DFT results

We ran r2SCAN+U on Fe2O(PO4) [C2/c] and found that its unit-cell volume is 359.7 Å³ and its number of formula units Z is 4.
We ran r2SCAN+rVV10 on InTe₃Y [Cm] and found that its unit-cell volume (Z = 16) is 2823 Å³.